Computed values

compound & space group & case & theory & remark & result \\
\hline
Co3Cu2La & P6/mmm, No. 191 & - & r²SCAN & - & per-atom electron population of the occupied La(5d) states 2.7; centroid of the occupied La 5d PDOS (EF = 0) -2.86 eV; per-atom electron population of the occupied La(4f) states 0.2; centroid of the occupied La 4f PDOS (EF = 0) -2.03 eV; per-atom electron population of the occupied Co(3d) states 7.8; centroid of the occupied Co 3d PDOS (EF = 0) -2.34 eV \\
LiZn(CO3)(OH) & Pmn21, No. 31 & interstitial Zn & HSE06 & further charges may be stable & (+2/0) thermodynamic transition level above the valence band edge 3.66 eV; (+2/0) thermodynamic transition level below the conduction band edge 2.26 eV; (0/−2) thermodynamic transition level above the valence band edge 5.26 eV; (0/−2) thermodynamic transition level below the conduction band edge 0.67 eV \\